Computed values

When NiCu in Pm-3m, no. 221 is calculated with optB86b-vdW, the unit cell volume (2 atoms) is 22.24 Å³ and the volume per atom is 11.12 Å³.
When Rb2ZrF6 in P-3m1 is calculated with DFT (r2SCAN), the unit cell volume is 155.2 Å³ and the number of atoms in the cell is 9.
When aluminium nitride (AlN) is calculated with PET-OMat-S (machine-learned potential), the unit cell volume is 42.53 Å³, the number of atoms in the cell is 4 and the volume per atom is 10.63 Å³.
When half-Heusler TiCoSn is calculated with vdW-DF-cx, the unit cell volume is 203.3 Å³ and the number of atoms in the cell is 12.
We ran optB88-vdW on beta-hafnium chloronitride (remark: doubtful: it relaxed to a cell whose proportions differ from the given one's by over 8%) and found that its unit cell volume (hexagonal axes, Z = 6) is 304.9 Å³.
When ZrAuPdAl in F-43m is calculated with DFT (LDA), the unit cell volume (16 atoms) is 266.6 Å³.
We ran r2SCAN+U+rVV10 on PbMn4O7(SeO3) in P1 and found that its unit cell volume is 208.2 Å³ and its number of formula units Z is 1.
We ran DFT-PBEsol on L21 YAu2In and found that its unit cell volume (16 atoms) is 326.4 Å³.